KLi$_{2}$YCl$_{6}$ in R3 by r2SCAN+rVV10 => effective mass of electrons in the (001) plane 11 mₑ, electron effective mass along c 10 mₑ
Rb2PbGeO4 in Pmmn by r2SCAN => m$_{e}$* along a 0.92 mₑ, electron effective mass along c 1.0 mₑ, electron effective mass along the b axis 1.4 mₑ
CuFeCr2O7 in P1 by r2SCAN+U => electron m* at 15° relative to [1$\bar{1}$1] 2.0 mₑ, electron m* at 18° relative to [10$\bar{1}$] 3.7 mₑ, effective mass of electrons (20° from the normal to the a–c plane) 5.5 mₑ
Fr$_{2}$PdH$_{4}$ in P4$_{2}$/mnm by r2SCAN+rVV10 => effective mass of electrons in the (001) plane 3.4 mₑ, electron effective mass along c 0.60 mₑ